{"formula": "La2SiO4(CN2)", "sg": "P21/c", "case": "electrons", "xc": "r2SCAN+SOC", "remark": "The electrons are so heavy that they may hop rather than move in bands, which the calculation assumes", "Seebeck coefficient α for a doping density of 1e+18/cm³ at 900 K [μV K⁻¹]": -880, "Seebeck coefficient α for a doping density of 1e+19/cm³ at 900 K [μV K⁻¹]": -682, "Seebeck coefficient α for a doping density of 1e+20/cm³ at 900 K [μV K⁻¹]": -484, "Seebeck coefficient α for a doping density of 1e+21/cm³ at 900 K [μV K⁻¹]": -285}
{"formula": "CsSr2Nb3O10", "sg": "#123", "case": "conduction electrons", "xc": "HSE06+SOC", "Seebeck coefficient α for a doping density of 1e+18/cm³ at 900 K [μV K⁻¹]": -526, "Seebeck coefficient α for a doping density of 1e+19/cm³ at 900 K [μV K⁻¹]": -328, "Seebeck coefficient α for a doping density of 1e+20/cm³ at 900 K [μV K⁻¹]": -133}